Calculated properties

formula  symmetry  functional  net moment per formula unit [μB]
MnS (manganous sulfide)  Cmc2₁  BLYP+U  0.00